Calculated properties

Ru2 Sn7 Sr3 (Cmmm) | r2SCAN | calculated Eg (with SOC) 0.00 eV
Au1 Ba2 Se1 (Pmmn) | r2SCAN+rVV10 | single-axis rms displacement u_rms (Ba, 0 K) 0.042 angstrom | single-axis rms displacement u_rms (Au, 0 K) 0.042 angstrom | single-axis rms displacement u_rms (Se, 0 K) 0.048 angstrom
Ac1 H1 Mg1 Sn1 (P4/nmm) | r2SCAN | distance between the nearest actinium and hydrogen atoms 2.60 angstrom | distance between the nearest magnesium and tin atoms 2.93 angstrom
Co2 In5 Ti2 Zr2 (P2/m) | r2SCAN | 4d-projected local density of states at the Fermi level per eV per zirconium atom 0.45 | 3d-projected local density of states at the Fermi level per eV per titanium atom 0.67 | 3d-projected local density of states at the Fermi level per eV per cobalt atom 0.28 | 5s-projected local density of states at the Fermi level per eV per indium atom 0.017 | 5p-projected local density of states at the Fermi level per eV per indium atom 0.16
cinnabar (mercury sulfide), antisite Hg on the S sublattice | r2SCAN+rVV10 with HSE06 band edges (remark: further charges may be stable) | no-phonon line energy for electron trapping by the defect in charge state +2 1.14 eV | structural relaxation energy after a defect of charge +2 captures an electron 0.50 eV | ⟨ħω⟩ (e⁻ capture, initial q = +2) 13 meV | HR factor S, lower limit (e⁻ capture, charge state +2) 37.9 | classical electron capture barrier for charge state +2 0.20 eV | peak emission energy Eem for electron capture at charge +2 (if radiative) 0.63 eV
Cu2 O2 Ra1 (I4_1/amd) | r2SCAN | average Bader volume of Ra 27.1 Å3 | average Bader volume of Cu 16.5 Å3 | average Bader volume of O 13.6 Å3
UPt4Ag (F-43m) | PBEsol | atomic volume 17 Å³/atom
Cr1 P1 Ti1 (P-62m) | r2SCAN | single-axis rms displacement u_rms (Ti, 0 K) 0.040 angstrom | single-axis rms displacement u_rms (Cr, 0 K) 0.037 angstrom | single-axis rms displacement u_rms (P, 0 K) 0.042 angstrom
vanadium disulfide (R-3m), under biaxial strain of -0.8% in the (0001) plane | r2SCAN+rVV10 | calculated E_gap 0.0 eV
rhombohedral yttrium oxyfluoride, interstitial P diffusion, -1 charge state | r2SCAN | migration energy (Em) for three-dimensional transport 1.10 eV
orthorhombic-I zirconium dioxide (Pbca) | r2SCAN | average Bader volume of Zr 9.9 Å3 | average Bader volume of O 12.0 Å3
TaAl2 (Pmmn) | r2SCAN | λe-ph 0.499 | electronic mean free path ℓ at 300 K 6.972 nm
Ag2 Au1 Zn5 (I4/mmm) | r2SCAN | color coordinate L* 87 | a* coordinate in CIELAB color space 1 | b* (CIELAB color) 3 | chroma in the CIE L*a*b* colour space 3
Li2PaS3 (C2/m) | HSE06 | calculated smallest direct band-gap energy Eg,dir 1.93 eV
C2 Cr1 Ta1 (P4/mmm), (110) face, 8.6 Å slab | PBEsol+DMFT | maximum dynamically screened moment of a d shell in the paramagnetic state 1.187 Bohr magnetons | max. d-shell μ_inst 2.220 Bohr magnetons | quasiparticle mass enhancement 1/Z 1.890
ordered Cd0.5Zn0.5Se (R3m), 300 K | r2SCAN+rVV10 | κL,a 5.8 W/mK | lattice thermal conductivity κl in the b direction 5.8 W/mK | lattice thermal conductivity along the c axis 5.3 W/mK
CaPu(PO4)2 (C2/m) | r2SCAN | on-site magnetic moment m_Pu 3.56 Bohr magnetons
AgIn0.733Al0.267O2 (R-3m), random alloy | HSE06 | calculated Eg (with SOC) 1.87 eV | calculated minimum of Ec(k) − Ev(k) over the k-points evaluated 2.95 eV | calculated bowing constant of the band gap 0.26 eV
Au1 Co1 Pa1 (Cmcm) | r2SCAN | ΔHf -0.4 eV atom⁻¹
Ni4 Pt1 (I4/m) | r2SCAN | G-modulus 94.5 GPa | Young's modulus (Y) 248 GPa | Poisson ratio 0.31 | mass per unit volume 12.3 g/cm3 | bulk modulus (K) 224 GPa | Ranganathan–Ostoja-Starzewski anisotropy index 0.68
Pt1 S6 Ti1 Zr1 (P3m1), 2 GPa | r2SCAN+D3(BJ) | atomic volume 19 Å³/atom
Mg4 Pt5 Ti1 (P4/mmm) | r2SCAN | C_abs/V of a small sphere in water (400–700 nm) 19 μm²/μm³ | C_abs/V of a small sphere in water (700–1350 nm) 3.8 μm²/μm³
C4H12Cl2FeO4 (P2_1/c) | r2SCAN+rVV10 | convex hull distance ΔE_hull 125 meV/atom | crystal binding energy relative to isolated atoms 4.03 eV atom⁻¹ | mass per unit volume 1.90 g/cm3
Be8 Cd31 Rh1 Te40 (P1) | r2SCAN+rVV10 | mass per unit volume 5.78 g/cm3 | ΔE vs. competing phases 37 meV/atom | crystal binding energy relative to isolated atoms 2.70 eV atom⁻¹ | density of states at the Fermi level 0.00 per eV per atom
Fr2 P2 S6 (Immm) | r2SCAN+rVV10 | a-axis hole effective mass 1.1 m0 | hole effective mass along the c axis 3.2 m0 | mh* along b 9.4 m0
Ag1 Ga1 Se1 Te1 (Cc) | PBEsol (remark: without LO-TO splitting) | maximum zone-center phonon frequency (no LO-TO splitting) 228 cm⁻¹
Pd1 Ti3 Zn4 (P4/mmm) | r2SCAN | 3d orbital population per Ti atom (occupied states) 3.2 | occupied Ti 3d band centre relative to EF -1.56 eV | 4d orbital population per Pd atom (occupied states) 9.6 | occupied Pd 4d band centre relative to EF -3.25 eV | 3d orbital population per Zn atom (occupied states) 9.9 | occupied Zn 3d band centre relative to EF -7.44 eV
Co10Ge3O16 (R-3m), at 600 K | r2SCAN+U | κL,a 4.8 W/mK | lattice thermal conductivity κl in the b direction 4.8 W/mK | lattice thermal conductivity along the c axis 4.9 W/mK
H3 I1 Li1 N1 (Cmc2_1) | HSE06 | calculated E_gap 5.2 eV
Co2Pd2Ni3 (Imm2) | PBEsol+DMFT | maximum dynamically screened moment of a d shell in the paramagnetic state 1.609 Bohr magnetons | max. d-shell μ_inst 1.876 Bohr magnetons | quasiparticle mass enhancement 1/Z 3.950
Cs2 Np1 O6 Pr1 (Fm-3m) | r2SCAN | DOS effective mass md* of the conduction band 46 m0 | effective DOS Nc (T = 300 K) 7.8e+21 cm^-3 | ΔE to next CB 0.76 eV | mh 2.6 m0 | effective hole mass for density of states calculations 7.4 m0 | Nv at 300 K 5.1e+20 cm^-3
CsCl-type YRh | r2SCAN | Fermi-surface rms of the electron group velocity 0.59 ×10⁶ m/s | density of states at the Fermi level for both spins 0.46 per eV per atom | λ 0.10 | electron-phonon coupling parameter for transport 0.11 | energy below which phonons contribute 50% of the transport coupling constant λtr 12 meV | median phonon energy weighted by contribution to the resistivity at 77 K 11 meV